compound & space group & case & theory & result \\
\hline
tin(IV) fluoride & I4$_{1}$/amd & - & hybrid DFT (HSE06) & computed smallest valence-to-conduction band separation at the same k-point 5.73 eV; computed energy gap including spin-orbit interaction 5.73 eV; computed smallest same-k valence-to-conduction gap with SOC 5.73 eV \\
Zr$_{2}$CoSi$_{2}$ & C2/m & uniaxial strain ε = -0.75% along [001] & DFT-PBEsol & DOS within ~0.2 eV of E$_{F}$ 0.701 states/eV per atom; ΔE vs. the undeformed cell 0.682 meV per atom; stress along the uniaxial loading direction (positive for tension) -1.878 GPa \\
taaffeite (Mg$_{3}$BeAl$_{8}$O$_{16}$) & - & absolute temperature 300 K & DFT (r2SCAN) & frequency ω at which the normalized cumulative κ$_{L}$ reaches 50% 129 1/cm; frequency ω at which the normalized cumulative κ$_{L}$ reaches 90% 206 1/cm \\
La$_{3}$Ir$_{2}$CuIn$_{3}$ & P$\bar{6}$2m & - & DFT (r2SCAN) & copper 3d occupation number per atom 9.7; barycentre of the filled part of the Cu 3d band referenced to the Fermi energy -3.20 eV; indium 5s occupation number per atom 1.2; barycentre of the filled part of the In 5s band referenced to the Fermi energy -5.69 eV; indium 5p occupation number per atom 2.1; barycentre of the filled part of the In 5p band referenced to the Fermi energy -2.55 eV \\
Si$_{5}$As$_{6}$O$_{25}$ & P1 & - & DFT (r2SCAN) & shear modulus of elasticity 54 GPa; elastic modulus 130 GPa \\
Tl2MnScO6 & P1 & - & DFT (r2SCAN) & Sc quadrupolar coupling magnitude 9.23 MHz; highest-frequency Sc NQR line 1.94 MHz \\
Tm$_{2}$O$_{2}$(CN$_{2}$) & P$\bar{3}$m1 & - & DFT (r2SCAN) & Tm root mean square displacement (1D RMSD) at 298 K 0.067 Å; C root mean square displacement (1D RMSD) at 298 K 0.082 Å; O root mean square displacement (1D RMSD) at 298 K 0.076 Å; N root mean square displacement (1D RMSD) at 298 K 0.096 Å \\
Li3Mg5GeSb3 & R3m & (10-17) surface & DFT (r2SCAN) & surface energy γ 0.56 J/m2 \\
TiNb$_{2}$ & Cmcm & (131) face & DFT-PBEsol & surface energy γ 2.14 J/m2 \\
V3Al & Pm-3n & - & DFT (r2SCAN) & mean Bader charge on vanadium atoms 0.17 e; mean Bader charge on aluminum atoms -0.50 e \\
Rb3AcPu2S6 & C2/m & - & r²SCAN+rVV10 & heat of formation -2.02 eV per atom \\
HfCrRuAl & F$\bar{4}$3m & - & DFT (r2SCAN) & computed bandgap energy 0.26 eV \\